{"compound": "Sn2SSe", "space_group": "No. 31", "method": "rVV10", "volume of the conventional unit cell (8 atoms) [Å³]": 219.7}
{"compound": "Mg3Cd3Zn2O8", "space_group": "P4mm", "method": "DFT-PBEsol", "unit cell volume [Å³]": 175.8, "number of formula units Z": 1, "volume per atom [Å³]": 10.99}